Within r2SCAN+rVV10 shifted to the HSE06 gap, Ba2N2Se [C2/c] is found to have an index of refraction at 4° to the b-axis for a wavelength of 589 nm of 3.72, a RI at 589 nm (vibration direction 12° from a) of 2.59 and a 589 nm refractive index for polarization 23° off the c-axis of 2.67. Within r2SCAN+rVV10 shifted to the HSE06 gap, C₁₁H₉NO₄ [P2₁] is found to have a RI at 589 nm (vibration direction 37° from a) of 1.70, a refractive index at 589 nm for light polarized along b of 1.75 and a 589 nm refractive index for polarization 49° off the c-axis of 1.96. AlTc₃O₁₂ [R3c] was studied in r2SCAN shifted to the HSE06 gap, where its ordinary-ray index of refraction at a wavelength of 589 nm equals 2.04 and its c-axis refractive index at 589 nm equals 1.99. C₁₁H₁₁ClN₂O₆S [P1̄] was studied in r2SCAN+rVV10 shifted to the HSE06 gap, where its 589 nm refractive index for polarization 49° off the c-axis equals 1.72, its index of refraction at 43° to the b-axis for a wavelength of 589 nm equals 1.75 and its 589 nm refractive index for polarization 41° off the c-axis equals 1.96. Within r2SCAN+U shifted to the HSE06 gap, TlBiCoF₆ [P3] is found to have an ordinary-ray index of refraction at a wavelength of 589 nm of 1.75 and a c-axis refractive index at 589 nm of 1.70. Within r2SCAN shifted to the HSE06 gap, MgAu₂O₄ [I4₁/a] is found to have an ordinary-ray index of refraction at a wavelength of 589 nm of 2.60 and a c-axis refractive index at 589 nm of 2.79. Within r2SCAN50, K2SnSeTe [P21/m] is found to have a refractive index at 589 nm of 2.327, an extinction coefficient κ (λ = 589 nm) of 0.000, a refractive index at 193 nm of 2.033 and an extinction coefficient κ (λ = 193 nm) of 1.113. NiAsO₄ [I4₁md] was studied in r2SCAN+U shifted to the HSE06 gap, where its ordinary-ray index of refraction at a wavelength of 589 nm equals 4.09 and its c-axis refractive index at 589 nm equals 4.25.